Calculated properties

At the r2SCAN+rVV10 level, a-Ti₁₃.₅Ga₁₀.₇Nb₆.₉Al₃.₅O₆₅.₅ (remark: a learned potential made the glass) shows a density of 4.465 g/cm³, a Young's modulus of 112.548 GPa, a mean coordination of the cations of 5.316, a mean bond length of 1.933 Å and a formation energy of -2.822 eV/atom.

According to r2SCAN, CdPbF₆ (space group R3̄, no. 148) (remark: doubtful: two programs disagree under PBEsol) has a density of 5.767 g/cm³ and a lattice constant a of 5.311 Å.